tetragonal Ag1 In1 Ni2 [P4/mmm] was studied in OFR2 (remark: doubtful), where its mean Fermi velocity equals 4.290 10⁵ m/s.
cubic Cu3 Fe1 S4 [P-43m] was studied in r2SCAN, where its absorption of a small sphere in water (400 to 700 nm) equals 19 μm²/μm³ and its absorption of a small sphere in water (700 to 1350 nm) equals 11 μm²/μm³.
rhombohedral Bi1 F6 Fr1 [R-3] was studied in r2SCAN, where its electrons per atom (filled shells, Bi 6s) equals 0.9, its band centre from the valence band top (filled shells, Bi 6s) equals -7.34 eV, its electrons per atom (filled shells, Bi 6p) equals 0.8, its band centre from the valence band top (filled shells, Bi 6p) equals -2.84 eV, its electrons per atom (filled shells, F 2p) equals 5.6 and its band centre from the valence band top (filled shells, F 2p) equals -0.95 eV.
orthorhombic CaSi (calcium monosilicide) [Cmcm] was studied in r2SCAN, where its states at the Fermi level equals 0.42 per eV per atom.
Within HSE06+D3(BJ), hexagonal Mo2 Nb1 S8 Zr1 [P-6m2] is found to have a volume of 18.0 Å³ per atom.
Within r2SCAN, cubic Al4 Sc1 Zr1 [F-43m] is found to have a mean Bader charge (Sc) of 1.38 e, a mean Bader charge (Zr) of 0.92 e and a mean Bader charge (Al) of -0.57 e.
Within r2SCAN, cubic Cu1 Ga1 Mn1 Pd1 [F-43m] is found to have a plasma frequency of 7.20 eV, a rms Fermi velocity of 8.81 ×10⁵ m/s, a resistivity times mean free path of 8.86 ×10⁻¹⁶ Ω m² and a spin polarisation of current of 45 %.
Within r2SCAN, tetragonal Al5 Ni1 Sc1 [P4/mmm] is found to have a bulk modulus of 106 GPa.
Within r2SCAN, rhombohedral Cu3 S3 Sr1 [R-3] is found to have an interband ε2 (3 eV) of 0.78 and an interband ε2 (5 eV) of 4.6.
Within HSE06, orthorhombic Cu3 Ni1 Ru1 [Imm2] is found to have a density of states within about 0.2 eV of the Fermi level of 0.509 states/eV per atom.
orthorhombic Sr3P4 (010) with an AlB2-type ThNi2 (10-11) overlayer was studied in r²SCAN+rVV10 (remark: this method failed a lab check: work of separation), where its work of separation equals 1.60 J/m².
CsRbCeF6 [P-31c] was studied in r2SCAN, where its electrons per atom (filled shells, Ce 4f) equals 0.8, its band centre from the valence band top (filled shells, Ce 4f) equals -0.64 eV, its electrons per atom (filled shells, F 2p) equals 5.5 and its band centre from the valence band top (filled shells, F 2p) equals -0.79 eV.